First-principles data

CoGeY (space group P4/nmm, no. 129) by DFT (r2SCAN) => electrons per atom (filled shells, Ge 4p) 3.3, band centre from the Fermi level (filled shells, Ge 4p) -3.00 eV
Y2CoB10 (space group Pbam) by DFT (r2SCAN) => nearest neighbours (B–B) 1.65 Å, nearest neighbours (Co–B) 2.06 Å, nearest neighbours (Y–B) 2.82 Å
NiP4 (space group C2/m) by DFT (r2SCAN) => reflectance (450 nm) 39 %, reflectance (550 nm) 44 %, reflectance (633 nm) 47 %, reflectance (650 nm) 47 %
MgPb3S3Se (space group R3m), neutral Mg-on-Pb antisite (site 1 of 3), 32-atom cell, from the pure elements by DFT-PBEsol => formation energy -1.41 eV
C$_{26}$H$_{22}$Cu$_{3}$N$_{8}$O$_{10}$ (space group P$\bar{1}$, no. 2) by r2SCAN+rVV10 => magnetisation 0.018 T
Ca$_{2}$Pd$_{3}$Y$_{2}$ (space group R$\bar{3}$m, no. 166) by DFT (r2SCAN) => electrons per atom (filled shells, Y 4d) 2.1, band centre from the Fermi level (filled shells, Y 4d) -2.22 eV, electrons per atom (filled shells, Pd 4d) 9.4, band centre from the Fermi level (filled shells, Pd 4d) -3.30 eV
MgSnF6 (space group R-3), (01-12) surface, ending in half a plane of F over 2 F and MgSn by DFT (r2SCAN) => surface energy 0.47 J/m2
CoFe$_{3}$Si$_{4}$Y$_{2}$ (space group P4/nmm, no. 129) by DFT (r2SCAN) (remark: the magnetic order is undecided) => largest atomic moment 2.60 μB, magnetisation 0.57 T, size of the spin polarisation at Fermi level 1 %, lead of parallel spins over the best other order 2 meV per magnetic atom
CuK$_{3}$S$_{2}$ (space group R$\bar{3}$c, no. 167), for T = 300 K by r2SCAN+rVV10 => lattice thermal conductivity within one 100 nm grain (a) 1.2 W/(m K), lattice thermal conductivity within one 100 nm grain (b) 1.2 W/(m K), lattice thermal conductivity within one 100 nm grain (c) 1.6 W/(m K)
BaO$_{8}$P$_{2}$Rh (space group C2/m, no. 12) by DFT (r2SCAN) => elastic constant (C11) 108 GPa, elastic constant (C12) 53.3 GPa, elastic constant (C13) 29.4 GPa, elastic constant (C22) 209 GPa, elastic constant (C23) 73.5 GPa, elastic constant (C33) 119 GPa
Ag$_{12}$MgZn$_{6}$ (space group R$\bar{3}$, no. 148) by DFT (r2SCAN) => mean Bader basin volume (Mg) 6.0 Å³, mean Bader basin volume (Ag) 18.3 Å³, mean Bader basin volume (Zn) 13.9 Å³
ScCr2Co (space group R3m) by DFT (r2SCAN) => calculated band gap 0.00 eV
tetragonal tungsten bronze Ba$_{3}$Nb$_{4}$O$_{15}$Zr by DFT (r2SCAN) => nearest neighbours (Nb–O) 1.86 Å, nearest neighbours (Zr–O) 2.03 Å, nearest neighbours (Ba–O) 2.75 Å
AgAsIn$_{2}$Te$_{2}$ (space group I$\bar{4}$m2, no. 119) by HSE06 + spin-orbit coupling => undoped Seebeck coefficient (300 K) -436 μV/K, undoped Seebeck coefficient (600 K) -238 μV/K, undoped Seebeck coefficient (900 K) -162 μV/K
BaAu2InSn (space group P4/nmm), (112) surface, ending in AuIn over Ba2Au2Sn2 by DFT (r2SCAN) => outer atoms move out from slab middle (Au) -0.62 Å, outer atoms move out from slab middle (In) -0.02 Å
AlAs, V$_\text{Al}$ defect by hybrid DFT (HSE06) (remark: v_Al(+1) can rearrange into a lower defect; v_Al can rearrange into a lower defect; another spin is within 0.1 eV) => net spin moment (charge +1) 0 μB